Computed values

When cubic Cu6IrO8Cl [Fm-3m, no. 225] is calculated with r2SCAN, the Curie–Weiss temperature is -284 K.

When rhombohedral SrNiF6 [R-3m, no. 166] ((11-20) biaxial strain, ε = -4.5%) is calculated with r2SCAN, the mean biaxial stress (tension positive) is -8.229 GPa.

When triclinic Ba2SeS3 [P1, no. 1] is calculated with PBEsol, the longitudinal sound speed in the polycrystalline material is 3.648 km s⁻¹, the vt (polycrystal) is 1.765 km s⁻¹ and the θD^el is 191.8 K.

When alpha-ammonium dinitramide ((NH4)(N3O4)) is calculated with r²SCAN+rVV10, the energy above the convex hull is 327 meV per atom, the E_coh is 3.63 eV per atom and the D_calc is 1.94 g/cc. In experiments on it, the density is 1.8 g/cm³ (solid).

We ran r2SCAN on orthorhombic LaYTeO6 [P2_12_12_1, no. 19] and found that its mean atomic volume is 14.0 Å³/atom.

When rhombohedral MgZn4S4Te [R3m, no. 160] is calculated with PET-MAD-S 1.6+D3(BJ) (machine-learned potential) (remark: without LO-TO splitting), the highest Γ-point phonon frequency is 389 cm⁻¹.

When the (100) surface of C2H12N6O6S2Zn [Fdd2] (ending in H over N (out of NO), 2 H (out of H3N), CNS (out of CNSO), O (out of CNSO), O, H, HN (out of H3N), O (out of NO), H, ZnH2 and NO) is calculated with r²SCAN+rVV10, the γ_surf is 0.32 J/m2.

We ran HSE06 on the N 1s core level of anti-bixbyite magnesium nitride and found that its VBM-referenced binding energy (BE) is 393.44 eV.